[LDA] 2H-molybdenum ditelluride: volume of the unit cell (6 atoms) = 145.2 Å³, volume per atom = 24.19 Å³
[r2SCAN0] Ba26NO26Y (I4mm, tetragonal): volume of the unit cell = 2244 Å³, number of atoms in the cell = 108, volume per atom = 20.78 Å³